First-principles data

At the r2SCAN level, the (107) face of vanadium molybdenum hydride V2Mo3H (space group I-4m2, tetragonal) shows a surface energy of 2.89 J/m2.
According to r2SCAN, the (10-3) face of scandium indium sulfide Sc6InS3 (space group P21/m, monoclinic) has a surface energy of 1.04 J/m2.
According to r2SCAN+U, a Mn2IF3(001) slab (space group C2, monoclinic) (remark: perhaps lowered by a distortion) has a surface energy of 0.17 J/m2.
At the r2SCAN level, the (100) surface of Ta3Ge (space group P42/n) shows a surface energy of 2.64 J/m2.
According to r2SCAN, the (210) face of tantalum cobalt silicide TaCoSi (space group Pnma, orthorhombic) (Si termination above Ta) has a surface energy of 2.76 J/m2.
At the r2SCAN+rVV10 level, the (101) face of zirconium nitride Zr2N (space group P42/mnm, tetragonal) shows a surface energy of 2.55 J/m2.
At the r2SCAN level, the (101) face of platinum zinc arsenide Pt5ZnAs (space group P4/mmm, tetragonal) (half a plane of Pt termination above Pt and Pt) shows a surface energy of 1.68 J/m2.
At the r2SCAN level, the (141) face of Tm3Mg11 intermetallic (space group Immm, orthorhombic) shows a surface energy of 0.87 J/m2.
According to r2SCAN, the (11-20) surface of millerite (NiS) (space group R3m) has a surface energy of 0.69 J/m2.
At the AM05 level, the (11-20) face of MgLaAu2Zn2 intermetallic (space group P-3m1, trigonal) (8.9-Å-thick slab) (remark: doubtful: it includes the strain energy of another functional's geometry) shows a surface energy of 1.29 J/m2.
According to r2SCAN, the (110) face of La4Rh3Au intermetallic (space group Pmm2, orthorhombic) has a surface energy of 0.85 J/m2.
According to r2SCAN, a tetragonal pentatungsten trisilicide(112) slab has a surface energy of 2.43 J/m2.